Simulation summary

DFT (r2SCAN) predicts that Al3TaTi6 (P2_1/m) has an energy above the hull (EAH) of 57 meV atom⁻¹, an atomization energy per atom of 4.95 eV atom⁻¹, a density of states at the Fermi energy of 0.82 per eV per atom, an unenhanced Sommerfeld coefficient γ of 19.4 mJ/(mol K²), a volumetric mass density of 5.45 g/cm³ and a formation energy with SOC of -0.271 eV atom⁻¹.
DFT (r2SCAN) gives IrZn6Zr2 (P-3m1) an energy above the hull (EAH) of 93 meV atom⁻¹, an atomization energy per atom of 3.38 eV atom⁻¹, a density of states at the Fermi energy of 0.39 per eV per atom, an unenhanced Sommerfeld coefficient γ of 8.37 mJ/(mol K²), a volumetric mass density of 8.96 g/cm³ and a formation energy with SOC of -0.348 eV atom⁻¹.